Calculated properties

crystal  space group  method  result
PdPt4InGe  P4/mmm, tetragonal  r2SCAN  ω_p 4.90 eV; Fermi velocity v_F (rms) 6.64 ×10⁵ m/s; product of electrical resistivity ρ and carrier mean free path λ 14.6 ×10⁻¹⁶ Ω m²; smallest principal plasma frequency 4.50 eV; ħω_p (max) 5.09 eV; ρ_0λ along the best axis 13.5 ×10⁻¹⁶ Ω m²
LaTiTaGe2  I-4m2  r2SCAN  ω_p 3.37 eV; Fermi velocity v_F (rms) 3.79 ×10⁵ m/s; product of electrical resistivity ρ and carrier mean free path λ 16.9 ×10⁻¹⁶ Ω m²; smallest principal plasma frequency 2.92 eV; ħω_p (max) 3.57 eV; ρ_0λ along the best axis 15.2 ×10⁻¹⁶ Ω m²
LiSr2Pt4Ge3  P-4m2, tetragonal  r2SCAN  ω_p 4.23 eV; Fermi velocity v_F (rms) 5.38 ×10⁵ m/s; product of electrical resistivity ρ and carrier mean free path λ 15.3 ×10⁻¹⁶ Ω m²; smallest principal plasma frequency 3.38 eV; ħω_p (max) 4.60 eV; ρ_0λ along the best axis 12.5 ×10⁻¹⁶ Ω m²
Ca2Pd2Al  Fdd2, orthorhombic  r2SCAN  ω_p 2.57 eV; Fermi velocity v_F (rms) 3.47 ×10⁵ m/s; product of electrical resistivity ρ and carrier mean free path λ 29.4 ×10⁻¹⁶ Ω m²; smallest principal plasma frequency 1.84 eV; ħω_p (max) 3.35 eV; ρ_0λ along the best axis 18.6 ×10⁻¹⁶ Ω m²
Nb6Ni16Si7  Fm-3m, cubic  r2SCAN  ω_p 1.81 eV; Fermi velocity v_F (rms) 1.58 ×10⁵ m/s; product of electrical resistivity ρ and carrier mean free path λ 26.4 ×10⁻¹⁶ Ω m²
LaFe2C3  Cmcm, orthorhombic  r2SCAN  ω_p 0.95 eV; Fermi velocity v_F (rms) 2.43 ×10⁵ m/s; product of electrical resistivity ρ and carrier mean free path λ 144 ×10⁻¹⁶ Ω m²; smallest principal plasma frequency 0.69 eV; ħω_p (max) 1.15 eV; ρ_0λ along the best axis 102 ×10⁻¹⁶ Ω m²
PaHg  P-6m2  r2SCAN  ω_p 5.66 eV; Fermi velocity v_F (rms) 4.51 ×10⁵ m/s; product of electrical resistivity ρ and carrier mean free path λ 7.66 ×10⁻¹⁶ Ω m²; smallest principal plasma frequency 4.17 eV; ħω_p (max) 6.28 eV; ρ_0λ along the best axis 6.52 ×10⁻¹⁶ Ω m²
BaNi3S3  P63/m, hexagonal  r2SCAN  ω_p 2.55 eV; Fermi velocity v_F (rms) 3.63 ×10⁵ m/s; product of electrical resistivity ρ and carrier mean free path λ 29.3 ×10⁻¹⁶ Ω m²; smallest principal plasma frequency 0.43 eV; ħω_p (max) 4.38 eV; ρ_0λ along the best axis 9.94 ×10⁻¹⁶ Ω m²
Y3ScMg  C2/m, monoclinic  r2SCAN  ω_p 1.57 eV; Fermi velocity v_F (rms) 2.05 ×10⁵ m/s; product of electrical resistivity ρ and carrier mean free path λ 45.1 ×10⁻¹⁶ Ω m²; smallest principal plasma frequency 0.69 eV; ħω_p (max) 2.28 eV; ρ_0λ along the best axis 23.0 ×10⁻¹⁶ Ω m²
SrNiRuGa2  I-4m2, tetragonal  r2SCAN  ω_p 2.33 eV; Fermi velocity v_F (rms) 3.66 ×10⁵ m/s; product of electrical resistivity ρ and carrier mean free path λ 35.7 ×10⁻¹⁶ Ω m²; smallest principal plasma frequency 1.26 eV; ħω_p (max) 2.72 eV; ρ_0λ along the best axis 27.5 ×10⁻¹⁶ Ω m²
Cu12Zn3Ga  P4/mmm  r2SCAN  ω_p 8.01 eV; Fermi velocity v_F (rms) 10.2 ×10⁵ m/s; product of electrical resistivity ρ and carrier mean free path λ 8.12 ×10⁻¹⁶ Ω m²; smallest principal plasma frequency 7.77 eV; ħω_p (max) 8.13 eV; ρ_0λ along the best axis 7.80 ×10⁻¹⁶ Ω m²
Ni2PtSn  Fm-3m, cubic  r2SCAN  ω_p 6.35 eV; Fermi velocity v_F (rms) 6.20 ×10⁵ m/s; product of electrical resistivity ρ and carrier mean free path λ 7.60 ×10⁻¹⁶ Ω m²
Au2SiTe3  Imm2, orthorhombic  r2SCAN+rVV10  ω_p 1.47 eV; Fermi velocity v_F (rms) 3.75 ×10⁵ m/s; product of electrical resistivity ρ and carrier mean free path λ 92.9 ×10⁻¹⁶ Ω m²; smallest principal plasma frequency 1.19 eV; ħω_p (max) 1.89 eV; ρ_0λ along the best axis 63.2 ×10⁻¹⁶ Ω m²
Ni6Zn5Sn  Cmmm, orthorhombic  r2SCAN  ω_p 5.52 eV; Fermi velocity v_F (rms) 6.13 ×10⁵ m/s; product of electrical resistivity ρ and carrier mean free path λ 11.2 ×10⁻¹⁶ Ω m²; smallest principal plasma frequency 4.66 eV; ħω_p (max) 6.67 eV; ρ_0λ along the best axis 8.20 ×10⁻¹⁶ Ω m²
FePt4  R-3m, rhombohedral  r2SCAN  ω_p 6.93 eV; Fermi velocity v_F (rms) 5.39 ×10⁵ m/s; product of electrical resistivity ρ and carrier mean free path λ 6.35 ×10⁻¹⁶ Ω m²; smallest principal plasma frequency 4.78 eV; ħω_p (max) 7.78 eV; ρ_0λ along the best axis 5.04 ×10⁻¹⁶ Ω m²
Pt5Al3  Pbam  r2SCAN  ω_p 3.75 eV; Fermi velocity v_F (rms) 5.21 ×10⁵ m/s; product of electrical resistivity ρ and carrier mean free path λ 20.2 ×10⁻¹⁶ Ω m²; smallest principal plasma frequency 3.15 eV; ħω_p (max) 4.54 eV; ρ_0λ along the best axis 15.5 ×10⁻¹⁶ Ω m²
BaSrYCu4O8  Amm2, orthorhombic  r2SCAN  ω_p 2.35 eV; Fermi velocity v_F (rms) 4.19 ×10⁵ m/s; product of electrical resistivity ρ and carrier mean free path λ 39.2 ×10⁻¹⁶ Ω m²; smallest principal plasma frequency 0.59 eV; ħω_p (max) 3.87 eV; ρ_0λ along the best axis 14.9 ×10⁻¹⁶ Ω m²
Sr2Pd4Zn3Al  P-4m2, tetragonal  r2SCAN  ω_p 4.44 eV; Fermi velocity v_F (rms) 5.96 ×10⁵ m/s; product of electrical resistivity ρ and carrier mean free path λ 16.6 ×10⁻¹⁶ Ω m²; smallest principal plasma frequency 3.70 eV; ħω_p (max) 4.77 eV; ρ_0λ along the best axis 14.5 ×10⁻¹⁶ Ω m²
Nb2Cr3Si3  Amm2, orthorhombic  r2SCAN  ω_p 2.04 eV; Fermi velocity v_F (rms) 1.79 ×10⁵ m/s; smallest principal plasma frequency 1.55 eV; ħω_p (max) 2.77 eV
SrAl2Ge2  P-3m1  r2SCAN  ω_p 0.81 eV; Fermi velocity v_F (rms) 3.37 ×10⁵ m/s; product of electrical resistivity ρ and carrier mean free path λ 270 ×10⁻¹⁶ Ω m²; smallest principal plasma frequency 0.48 eV; ħω_p (max) 0.94 eV; ρ_0λ along the best axis 211 ×10⁻¹⁶ Ω m²
Hf3Zr2Pt3  P63/mcm  r2SCAN  ω_p 2.55 eV; Fermi velocity v_F (rms) 2.72 ×10⁵ m/s; product of electrical resistivity ρ and carrier mean free path λ 24.2 ×10⁻¹⁶ Ω m²; smallest principal plasma frequency 1.61 eV; ħω_p (max) 3.78 eV; ρ_0λ along the best axis 12.7 ×10⁻¹⁶ Ω m²
Y2RuPt3Si4  P-4m2  r2SCAN  ω_p 3.95 eV; Fermi velocity v_F (rms) 5.97 ×10⁵ m/s; product of electrical resistivity ρ and carrier mean free path λ 19.2 ×10⁻¹⁶ Ω m²; smallest principal plasma frequency 1.99 eV; ħω_p (max) 4.63 eV; ρ_0λ along the best axis 14.0 ×10⁻¹⁶ Ω m²
Ag3Co2Cl8  C2/m, monoclinic  r2SCAN+U  ω_p 0.96 eV; Fermi velocity v_F (rms) 1.23 ×10⁵ m/s; product of electrical resistivity ρ and carrier mean free path λ 73.3 ×10⁻¹⁶ Ω m²; smallest principal plasma frequency 0.82 eV; ħω_p (max) 1.14 eV; ρ_0λ along the best axis 55.3 ×10⁻¹⁶ Ω m²
CaLa2Co4Ga2  C2/m, monoclinic  r2SCAN  ω_p 2.61 eV; Fermi velocity v_F (rms) 3.41 ×10⁵ m/s; product of electrical resistivity ρ and carrier mean free path λ 28.5 ×10⁻¹⁶ Ω m²; smallest principal plasma frequency 1.86 eV; ħω_p (max) 3.34 eV; ρ_0λ along the best axis 17.8 ×10⁻¹⁶ Ω m²
CaCoIrAs2  I-4m2, tetragonal  r2SCAN  ω_p 2.63 eV; Fermi velocity v_F (rms) 3.71 ×10⁵ m/s; product of electrical resistivity ρ and carrier mean free path λ 27.7 ×10⁻¹⁶ Ω m²; smallest principal plasma frequency 2.47 eV; ħω_p (max) 2.93 eV; ρ_0λ along the best axis 24.0 ×10⁻¹⁶ Ω m²
ScAg8Zn2  C2/m  r2SCAN  ω_p 4.70 eV; Fermi velocity v_F (rms) 6.89 ×10⁵ m/s; product of electrical resistivity ρ and carrier mean free path λ 16.4 ×10⁻¹⁶ Ω m²; smallest principal plasma frequency 4.24 eV; ħω_p (max) 5.19 eV; ρ_0λ along the best axis 14.1 ×10⁻¹⁶ Ω m²
Mg3Ag2Zn3  Pmmm, orthorhombic  r2SCAN  ω_p 7.51 eV; Fermi velocity v_F (rms) 12.3 ×10⁵ m/s; product of electrical resistivity ρ and carrier mean free path λ 11.1 ×10⁻¹⁶ Ω m²; smallest principal plasma frequency 6.97 eV; ħω_p (max) 7.98 eV; ρ_0λ along the best axis 10.1 ×10⁻¹⁶ Ω m²
BiZr2O2  I4/mmm  r2SCAN  ω_p 2.89 eV; Fermi velocity v_F (rms) 4.10 ×10⁵ m/s; product of electrical resistivity ρ and carrier mean free path λ 25.9 ×10⁻¹⁶ Ω m²; smallest principal plasma frequency 1.83 eV; ħω_p (max) 3.29 eV; ρ_0λ along the best axis 20.2 ×10⁻¹⁶ Ω m²
BaRh2P2  C2/c  r2SCAN  ω_p 2.34 eV; Fermi velocity v_F (rms) 3.55 ×10⁵ m/s; product of electrical resistivity ρ and carrier mean free path λ 34.2 ×10⁻¹⁶ Ω m²; smallest principal plasma frequency 1.95 eV; ħω_p (max) 2.75 eV; ρ_0λ along the best axis 25.4 ×10⁻¹⁶ Ω m²
Ca2Pd5Ge2  P4/mmm, tetragonal  r2SCAN  ω_p 4.35 eV; Fermi velocity v_F (rms) 5.00 ×10⁵ m/s; product of electrical resistivity ρ and carrier mean free path λ 15.0 ×10⁻¹⁶ Ω m²; smallest principal plasma frequency 4.28 eV; ħω_p (max) 4.48 eV; ρ_0λ along the best axis 14.8 ×10⁻¹⁶ Ω m²
Pd5AlSb  P4/mmm, tetragonal  r2SCAN  ω_p 3.52 eV; Fermi velocity v_F (rms) 7.35 ×10⁵ m/s; product of electrical resistivity ρ and carrier mean free path λ 31.0 ×10⁻¹⁶ Ω m²; smallest principal plasma frequency 3.12 eV; ħω_p (max) 4.22 eV; ρ_0λ along the best axis 22.8 ×10⁻¹⁶ Ω m²
Mg2Ag2Au5  P-1, triclinic  r2SCAN  ω_p 6.83 eV; Fermi velocity v_F (rms) 10.8 ×10⁵ m/s; product of electrical resistivity ρ and carrier mean free path λ 11.9 ×10⁻¹⁶ Ω m²; smallest principal plasma frequency 6.16 eV; ħω_p (max) 7.43 eV; ρ_0λ along the best axis 10.1 ×10⁻¹⁶ Ω m²